Ag₂CuTaTe₄ (P-42m, no. 111), p-type conduction by r2SCAN with spin–orbit coupling -> S (900 K, doping 1e+18 cm⁻³) 630 μV K⁻¹, S (900 K, doping 1e+19 cm⁻³) 440 μV K⁻¹, S (900 K, doping 1e+20 cm⁻³) 254 μV K⁻¹, S (900 K, doping 1e+21 cm⁻³) 107 μV K⁻¹